Calculated properties

With r²SCAN+D3, we obtain for BaEr2CuO5 in Pnma (remark: in its own antiferromagnetic order; 4f moments left out) a net magnetic moment of 0.00 μB per formula unit. With r2SCAN, we obtain for Sc4N3Br in P63/mmc a total magnetic moment per formula unit of 0.00 μB. Calculations on WV2CrN4 in Cmmm with N12 (remark: another spin order may be lower) yield a total spin moment of 1.44 μB per formula unit. Calculations on Zr3Rh4Ge4 in Immm with r2SCAN yield a M_tot per f.u. of 0.00 μ_B.